Computed values

Within DFT-r2SCAN, monoclinic potassium hexafluoroyttrate is found to have a F$_{vib}$(50 K) of 35 meV atom⁻¹, a F$_{vib}$(100 K) of 31 meV atom⁻¹, a F$_{vib}$(200 K) of 12 meV atom⁻¹, a F$_{vib}$(298 K) of -18 meV atom⁻¹, a F$_{vib}$(600 K) of -150 meV atom⁻¹ and a F$_{vib}$(1000 K) of -384 meV atom⁻¹.
Within r²SCAN+U, lithium iron tin oxide (Li$_{2}$Fe$_{3}$SnO$_{8}$) (Cc, #9) is found to have a F$_{vib}$(50 K) of 70 meV atom⁻¹, a F$_{vib}$(100 K) of 69 meV atom⁻¹, a F$_{vib}$(200 K) of 62 meV atom⁻¹, a F$_{vib}$(298 K) of 49 meV atom⁻¹, a F$_{vib}$(600 K) of -28 meV atom⁻¹ and a F$_{vib}$(1000 K) of -185 meV atom⁻¹.
BaAg4Te3 (P4/mmm) was studied in r²SCAN+rVV10, where its F$_{vib}$(50 K) equals 11 meV atom⁻¹, its F$_{vib}$(100 K) equals 0.0 meV atom⁻¹, its F$_{vib}$(200 K) equals -38 meV atom⁻¹, its F$_{vib}$(298 K) equals -89 meV atom⁻¹, its F$_{vib}$(600 K) equals -288 meV atom⁻¹ and its F$_{vib}$(1000 K) equals -612 meV atom⁻¹.
the Ba-Al compound BaAl$_{4}$ (I4/mmm, #139) was studied in DFT-r2SCAN, where its F$_{vib}$(50 K) equals 36 meV atom⁻¹, its F$_{vib}$(100 K) equals 33 meV atom⁻¹, its F$_{vib}$(200 K) equals 16 meV atom⁻¹, its F$_{vib}$(298 K) equals -10 meV atom⁻¹, its F$_{vib}$(600 K) equals -134 meV atom⁻¹ and its F$_{vib}$(1000 K) equals -358 meV atom⁻¹.